Computed values

- ordered In0.5Al0.5Se [No. 8]: r2SCAN meta-GGA cell volume V 442.7 Å³, number of atoms in the cell 16
- Ba3 La1 O9 Y3 [No. 146]: DFT (PBEsol) cell volume V (hexagonal axes, 48 atoms) 832.5 Å³